Ga3CuPt4Ca2 (space group P-4m2)
functional: DFT (r2SCAN)
orbital-resolved DOS at EF for Ca 3d (eV⁻¹ per Ca atom): 0.27
orbital-resolved DOS at EF for Pt 5d (eV⁻¹ per Pt atom): 0.21
orbital-resolved DOS at EF for Cu 3d (eV⁻¹ per Cu atom): 0.14
orbital-resolved DOS at EF for Ga 4s (eV⁻¹ per Ga atom): 0.093
orbital-resolved DOS at EF for Ga 4p (eV⁻¹ per Ga atom): 0.41

MoCo2Si (space group P4/mmm)
functional: DFT (r2SCAN)
orbital-resolved DOS at EF for Co 3d (eV⁻¹ per Co atom): 0.59
orbital-resolved DOS at EF for Mo 4d (eV⁻¹ per Mo atom): 0.70
orbital-resolved DOS at EF for Si 3p (eV⁻¹ per Si atom): 0.14

SnAlSr2Se5 (space group Cmc21)
functional: r²SCAN+rVV10
orbital-resolved DOS at EF for Sr 4d (eV⁻¹ per Sr atom): 0.076
orbital-resolved DOS at EF for Al 3p (eV⁻¹ per Al atom): 0.038
orbital-resolved DOS at EF for Sn 5s (eV⁻¹ per Sn atom): 0.71
orbital-resolved DOS at EF for Sn 5p (eV⁻¹ per Sn atom): 0.10
orbital-resolved DOS at EF for Se 4p (eV⁻¹ per Se atom): 0.27

Cu4YGe2 (space group Cmmm)
functional: DFT (r2SCAN)
orbital-resolved DOS at EF for Y 4d (eV⁻¹ per Y atom): 0.47
orbital-resolved DOS at EF for Cu 3d (eV⁻¹ per Cu atom): 0.093
orbital-resolved DOS at EF for Ge 4s (eV⁻¹ per Ge atom): 0.040
orbital-resolved DOS at EF for Ge 4p (eV⁻¹ per Ge atom): 0.26

MgY2LaN (space group P4/mmm)
functional: DFT (r2SCAN)
orbital-resolved DOS at EF for La 5d (eV⁻¹ per La atom): 1.16
orbital-resolved DOS at EF for La 4f (eV⁻¹ per La atom): 0.059
orbital-resolved DOS at EF for Y 4d (eV⁻¹ per Y atom): 0.94
orbital-resolved DOS at EF for N 2p (eV⁻¹ per N atom): 0.038

CoTiB (space group P-62m)
functional: DFT (r2SCAN)
orbital-resolved DOS at EF for Ti 3d (eV⁻¹ per Ti atom): 0.24
orbital-resolved DOS at EF for Co 3d (eV⁻¹ per Co atom): 0.44
orbital-resolved DOS at EF for B 2p (eV⁻¹ per B atom): 0.090

Ir2Sn3 (space group C2/c)
functional: DFT (r2SCAN)
orbital-resolved DOS at EF for Ir 5d (eV⁻¹ per Ir atom): 0.36
orbital-resolved DOS at EF for Sn 5s (eV⁻¹ per Sn atom): 0.037
orbital-resolved DOS at EF for Sn 5p (eV⁻¹ per Sn atom): 0.25

Sc6Os7Al16 (space group Fm-3m)
functional: DFT (r2SCAN)
orbital-resolved DOS at EF for Sc 3d (eV⁻¹ per Sc atom): 0.61
orbital-resolved DOS at EF for Os 5d (eV⁻¹ per Os atom): 0.52
orbital-resolved DOS at EF for Al 3p (eV⁻¹ per Al atom): 0.26

Sc4ZrP5 (space group Immm)
functional: DFT (r2SCAN)
orbital-resolved DOS at EF for Sc 3d (eV⁻¹ per Sc atom): 0.20
orbital-resolved DOS at EF for Zr 4d (eV⁻¹ per Zr atom): 0.52
orbital-resolved DOS at EF for P 3p (eV⁻¹ per P atom): 0.084

Y2Co2Ag (space group P4/mbm)
functional: DFT (r2SCAN)
orbital-resolved DOS at EF for Y 4d (eV⁻¹ per Y atom): 0.55
orbital-resolved DOS at EF for Co 3d (eV⁻¹ per Co atom): 0.72
orbital-resolved DOS at EF for Ag 4d (eV⁻¹ per Ag atom): 0.039

Zn3Mn4Cr2C3 (space group C2/c)
functional: DFT (r2SCAN)
orbital-resolved DOS at EF for Cr 3d (eV⁻¹ per Cr atom): 0.55
orbital-resolved DOS at EF for Mn 3d (eV⁻¹ per Mn atom): 0.31
orbital-resolved DOS at EF for Zn 3d (eV⁻¹ per Zn atom): 0.005
orbital-resolved DOS at EF for C 2p (eV⁻¹ per C atom): 0.059

In3Cr2Ti4C3 (space group C2/c)
functional: DFT (r2SCAN)
orbital-resolved DOS at EF for Ti 3d (eV⁻¹ per Ti atom): 0.56
orbital-resolved DOS at EF for Cr 3d (eV⁻¹ per Cr atom): 0.81
orbital-resolved DOS at EF for In 5s (eV⁻¹ per In atom): 0.024
orbital-resolved DOS at EF for In 5p (eV⁻¹ per In atom): 0.14
orbital-resolved DOS at EF for C 2p (eV⁻¹ per C atom): 0.079

NiCoScP2 (space group I-4m2)
functional: DFT (r2SCAN)
orbital-resolved DOS at EF for Sc 3d (eV⁻¹ per Sc atom): 0.33
orbital-resolved DOS at EF for Co 3d (eV⁻¹ per Co atom): 0.94
orbital-resolved DOS at EF for Ni 3d (eV⁻¹ per Ni atom): 0.52
orbital-resolved DOS at EF for P 3p (eV⁻¹ per P atom): 0.11

U2Mo3Ge4 (space group P21/c)
functional: DFT (r2SCAN)
orbital-resolved DOS at EF for U 6d (eV⁻¹ per U atom): 0.20
orbital-resolved DOS at EF for U 5f (eV⁻¹ per U atom): 1.42
orbital-resolved DOS at EF for Mo 4d (eV⁻¹ per Mo atom): 0.90
orbital-resolved DOS at EF for Ge 4s (eV⁻¹ per Ge atom): 0.008
orbital-resolved DOS at EF for Ge 4p (eV⁻¹ per Ge atom): 0.096

La8Ag2Al (space group C2/m)
functional: DFT (r2SCAN)
orbital-resolved DOS at EF for La 5d (eV⁻¹ per La atom): 0.83
orbital-resolved DOS at EF for La 4f (eV⁻¹ per La atom): 0.093
orbital-resolved DOS at EF for Ag 4d (eV⁻¹ per Ag atom): 0.048
orbital-resolved DOS at EF for Al 3p (eV⁻¹ per Al atom): 0.27

Ru3BaO9 (space group P21/m)
functional: DFT (r2SCAN)
orbital-resolved DOS at EF for Ba 5d (eV⁻¹ per Ba atom): 0.032
orbital-resolved DOS at EF for Ru 4d (eV⁻¹ per Ru atom): 0.59
orbital-resolved DOS at EF for O 2p (eV⁻¹ per O atom): 0.30